Task: estimate the DD-r2SCANH result for MgZnGeS₄ in I4̄ (under uniaxial strain of +2.4% in the [110] direction, other dimensions fixed).
Answer: theoretical E_g 4.04 eV

Q: What does r2SCAN+rVV10 give for CaCe₂I₆ in C2/m?
A: The theoretical E_g is 0.51 eV.